DFT results

| crystal | symmetry | system | method | lowest Γ-point phonon frequency excluding acoustic modes (imaginary reported as negative) [cm^-1] |
|---|---|---|---|---|
| NiAuIrTa | I-4m2, No. 119 | - | r2SCAN | 100.2 |
| Al3Cu4W | P4/mmm, No. 123 | - | EAM (force field) | 59.84 |
| BiZn4CsAs2 | P4/mmm, No. 123 | - | HSE06 | -41.65 |
| TlAlP2 | I-42d, No. 122 | - | PBEsol | 52.73 |
| SnCdCu2STe3 | Cm, No. 8 | - | PBEsol | 44.76 |
| FrBr2 | C2/m | - | r2SCAN | 14.32 |
| V4NbTi | F-43m, No. 216 | - | MACE-MPA-0 (machine-learned potential) | 142.3 |
| PdNb | Pmma, No. 51 | at the lattice parameters of VPd | HSE06 | 97.16 |